Calculated properties

LaPS4 [P21/m] by r2SCAN+rVV10 => effective mass of holes at an angle of 17° to [10−1] 0.95 m_0, effective mass of holes at an angle of 18° to [101] 1.5 m_0, hole effective mass along b 3.1 m_0
CsTlCeCl6 [P-31c] by r2SCAN+rVV10 => hole effective mass in the ab plane 19 m_0
BiGa2BO6 [C2/c] by r²SCAN => hole effective mass at 13° from the normal to the ab plane 1.9 m_0, hole effective mass along b 2.3 m_0, hole effective mass at 13 degrees from the crystallographic a direction 10 m_0
Fr2LiCrCl6 [P-3m1] by r2SCAN+U+rVV10 => hole effective mass in the ab plane 8.5 m_0, effective mass of holes in the c direction 7.4 m_0
MgIn2Br3Cl [Immm] by r2SCAN+rVV10 => m*_h,a 0.41 m_0, hole effective mass along b 0.74 m_0, effective mass of holes in the c direction 9.2 m_0
Bi4MnS7 [C2/m] by r2SCAN+rVV10 => hole effective mass at 11 degrees from the crystallographic a direction 0.72 m_0, hole effective mass along b 1.0 m_0, hole effective mass at 11° from the normal to the ab plane 1.0 m_0
K3Dy3US8 [R-3m] by r2SCAN+rVV10 => hole effective mass in the ab plane 15 m_0
RbSc(SO4)2 [P-3m1] by r²SCAN => hole effective mass in the ab plane 4.0 m_0, effective mass of holes in the c direction 5.4 m_0
WMoSe4 [P-6m2] by r2SCAN+rVV10 => hole effective mass in the ab plane 0.84 m_0, effective mass of holes in the c direction 1.3 m_0
BaZrSiO5 [C2/c] by r²SCAN => effective mass of holes at 2° to the bc-plane normal 1.8 m_0, hole effective mass m_h* at 2° from [001] 2.6 m_0, hole effective mass along b 9.8 m_0
C30H39N3O7 [P1] by r2SCAN+rVV10 => effective mass of holes at an angle of 16° to [1−10] 20 m_0
Ce4FeO10 [P2/c] by r2SCAN+U => hole effective mass along b 1.3 m_0, effective mass of holes in the c direction 9.4 m_0